Mg4ZnCdO6 (#5) was studied in HSE06 hybrid DFT, where its unit-cell volume (Z = 2) equals 241.9 Å³ and its volume per atom equals 10.08 Å³.

Within r2SCAN meta-GGA, Ni4SnAs3 (#44) is found to have a unit-cell volume (16 atoms) of 235.4 Å³.

Within PET-OMat-S (machine-learned potential), Ba2Pd6GeAs (#166) is found to have a unit-cell volume (hexagonal axes, 30 atoms) of 673.0 Å³.

TiTaAlN (#187) was studied in MACE-MPA-0 (machine-learned potential), where its unit-cell volume equals 108.0 Å³, its number of atoms in the cell equals 8 and its volume per atom equals 13.50 Å³.

Within r2SCAN meta-GGA, MgTaRh2 (#225) is found to have a unit-cell volume (16 atoms) of 243.7 Å³.

Within r2SCAN meta-GGA, beryllium diboride (BeB2) (#63) is found to have a unit-cell volume of 92.16 Å³, a number of formula units Z of 4 and a volume per atom of 7.680 Å³.

α-cristobalite germanium dioxide (#92) was studied in optB86b-vdW, where its unit-cell volume (Z = 4) equals 169.9 Å³.

Within PBEsol+D3, Cd2HgSSe2 (#119) is found to have a unit-cell volume of 318.8 Å³, a number of atoms in the cell of 12 and a volume per atom of 26.57 Å³.

TiAl2 (#164) was studied in EAM (force field), where its unit-cell volume (3 atoms) equals 51.85 Å³.

SmPd2Ga2 (#139) was studied in DFT-LDA, where its unit-cell volume equals 178.1 Å³ and its number of formula units Z equals 2.

B2 GdZn was studied in SevenNet-l3i5 (machine-learned potential), where its unit-cell volume equals 47.37 Å³, its number of atoms in the cell equals 2 and its volume per atom equals 23.68 Å³.

Ru3InSi2 (#123) was studied in r2SCAN meta-GGA, where its unit-cell volume (6 atoms) equals 82.35 Å³.

Within GGA-PBEsol, Lu4Sb3P (#221) is found to have a unit-cell volume of 202.6 Å³ and a number of formula units Z of 1.

Within r2SCAN meta-GGA, CsDyS2 (#194) is found to have a unit-cell volume (Z = 2) of 232.4 Å³.

EuCu4Ga8 (Fmmm) was studied in PBE+U, where its unit-cell volume equals 851.8 Å³ and its number of atoms in the cell equals 52.

Within r2SCAN+rVV10, CsRb3S2 (#11) is found to have a unit-cell volume of 422.8 Å³, a number of atoms in the cell of 12 and a volume per atom of 35.23 Å³.